Computed values

With phonons alone in r2SCAN, at 300 K, we obtain for tetragonal MgZr3Pd12 (P4/mmm) a mean free path of electrons at 300 K in r2SCAN, with any correction for spin-orbit coupling of 25.8 nm and a phonon-limited resistivity at 300 K in r2SCAN, with any correction for spin-orbit coupling of 11.28 μΩ cm.